Simulation summary

compound, symmetry, method, stiffness coefficient c11 [GPa], stiffness coefficient c12 [GPa], stiffness coefficient c13 [GPa], stiffness coefficient c33 [GPa], stiffness coefficient c44 [GPa], stiffness coefficient c66 [GPa]
ordered Hf₀.₅Ti₀.₅Fe, "P4/mmm, tetragonal", r2SCAN, 387, 87.0, 95.9, 391, 84.3, 84.8